With r2SCAN+rVV10, we obtain for amorphous Al62B20Si11Ca7 oxide (remark: a learned potential made the glass) a phonon entropy S_ph (T = 300 K) of 1.64 k_B per atom and a zero point energy E_ZP of 99.0 meV atom⁻¹.
With DFT (r2SCAN), we obtain for Ni5RuZn6 (Cmmm) an energy above the convex hull of 23 meV atom⁻¹, a cohesive energy E_c of 3.41 eV atom⁻¹, a density of states at the Fermi level of 0.32 per eV per atom, a γ_band of 9.0 mJ/(mol K²) and a crystallographic density D_x of 9.17 g cm⁻³.
With PBEsol+DMFT, we obtain for Nb4N5 (I4/m, no. 87) (-0.75% uniaxial strain along [100]) an electronic specific-heat coefficient γ of 4.320 mJ/(mol K²).
Calculations on Pd7Pt4Ag (P-3m1) with DFT (r2SCAN) yield an energy above the convex hull of 16 meV atom⁻¹, a cohesive energy E_c of 4.55 eV atom⁻¹, a density of states at the Fermi level of 1.46 per eV per atom, a γ_band of 41.3 mJ/(mol K²), a crystallographic density D_x of 14.87 g cm⁻³ and a formation energy E_f calculated with spin–orbit coupling (SOC) of -0.032 eV atom⁻¹.
Calculations on ScTi2N3 (P-3m1) (on the lattice of ScHf2N3) with PBEsol+DMFT yield an electronic specific-heat coefficient γ of 7.074 mJ/(mol K²).
Calculations on ScPtAl (Pnma, no. 62) with DFT (r2SCAN) yield an energy above the convex hull of 0.0 meV atom⁻¹, a cohesive energy E_c of 5.67 eV atom⁻¹, a density of states at the Fermi level of 0.44 per eV per atom, a γ_band of 3.12 mJ/(mol K²), a crystallographic density D_x of 8.46 g cm⁻³ and a formation energy E_f calculated with spin–orbit coupling (SOC) of -1.229 eV atom⁻¹.
Calculations on Sc3Ni4Ge2Si2 (Immm) with r2SCAN, quasi-harmonic to first order, at constant pressure, with the electrons' part, if any yield a C_P (r²SCAN, T = 300 K) of 257 J/(mol K).
With DFT (r2SCAN), we obtain for Sr4YbF10 (I4/mmm, no. 139) an energy above the convex hull of 5 meV atom⁻¹, a cohesive energy E_c of 5.39 eV atom⁻¹, a density of states at the Fermi level of 0.14 per eV per atom, a γ_band of 5.0 mJ/(mol K²), a crystallographic density D_x of 5.01 g cm⁻³ and a formation energy E_f calculated with spin–orbit coupling (SOC) of -4.184 eV atom⁻¹.